Calculated properties

r2SCAN+U predicts that TiVO4 (titanium vanadium oxide) in P21/c has an average volume per atom of 10.1 Å³/atom.